Computed values

formula, symmetry, theory, result
trigonal PbHg2SSe2, "P-3m1, trigonal", revPBE, cell volume V (6 atoms) 155.1 Å³; volume per atom 25.86 Å³
tetragonal Mn3Co4Si, "I4/mmm, tetragonal", r²SCAN+rVV10, cell volume V 177.3 Å³; number of formula units Z 2; volume per atom 11.08 Å³
Ba4Co3O7, I-43m, r²SCAN+U, cell volume V (Z = 2) 474.9 Å³; volume per atom 16.96 Å³
rhombohedral Cs2Cr3ThO12, "R32, rhombohedral", DFT-PBEsol, "cell volume V (hexagonal axes, 54 atoms) 1082 Å³"